First-principles data

With PBEsol, we obtain for Ca2Ge (space group P63/mmc) a unit cell volume of 154.5 Å³ and a number of formula units Z of 2.

Calculations on TaCuAl$_{2}$ (space group I4/mmm, tetragonal) with PBEsol yield a unit cell volume of 121.1 Å³ and a number of formula units Z of 2.

With r2SCAN, we obtain for CrMnB (space group C2/m) a unit cell volume of 113.8 Å³ and a number of atoms in the cell of 12.

With PET-OMAD-S (machine-learned potential), we obtain for WS$_{3}$ (tungsten trisulphide) (space group P6/mmm, hexagonal) a unit cell volume of 323.9 Å³ and a number of atoms in the cell of 12.

Calculations on ScMoN$_{3}$ (space group Ama2, orthorhombic) with r2SCAN yield a unit cell volume of 261.7 Å³ and a number of atoms in the cell of 20.

With SevenNet-0 (machine-learned potential), we obtain for Mg$_{2}$CdBN$_{3}$ (space group P6$_{3}$/mmc, hexagonal) a unit cell volume (14 atoms) of 196.1 Å³ and a volume per atom of 14.01 Å³.

Calculations on LiTaO$_{3}$ (lithium tantalate) (space group C2/c, monoclinic) with MACE-MPA-0 (machine-learned potential) yield a unit cell volume (Z = 8) of 499.6 Å³ and a volume per atom of 12.49 Å³.

With r²SCAN+rVV10, we obtain for monoclinic Tl2ThI6 (space group No. 15) a unit cell volume (36 atoms) of 1416 Å³.

With r2SCAN, we obtain for Zr$_{3}$AlC (space group Pm-3m, cubic) a unit cell volume (5 atoms) of 92.25 Å³.

Calculations on Ga$_{8}$N$_{5}$P$_{3}$ (space group P3m1, trigonal) with HSE06 yield a unit cell volume of 230.3 Å³, a number of atoms in the cell of 16 and a volume per atom of 14.39 Å³.

With HSE06, we obtain for La$_{8}$Pt$_{2}$Se$_{2}$TeS$_{3}$ (space group C2/m, monoclinic) a unit cell volume of 890.6 Å³, a number of atoms in the cell of 32 and a volume per atom of 27.83 Å³.

With PBE, we obtain for cubic strontium stannate a unit cell volume of 69.52 Å³ and a number of formula units Z of 1.

With r2SCAN, we obtain for Ti$_{4}$Mn$_{3}$Rh (space group Pmmm, orthorhombic) a unit cell volume of 109.7 Å³ and a number of atoms in the cell of 8.

Calculations on CsAlO$_{2}$ (cesium aluminate) (space group Fd-3m, cubic) with r2SCAN yield a unit cell volume (Z = 8) of 536.3 Å³.

With r2SCAN, we obtain for ScCoBN (space group P4/nmm, tetragonal) a unit cell volume of 79.36 Å³ and a number of formula units Z of 2.

Calculations on SrRh$_{2}$Se$_{4}$ (space group Pca2$_{1}$, orthorhombic) with r2SCAN yield a unit cell volume (Z = 8) of 1242 Å³ and a volume per atom of 22.18 Å³.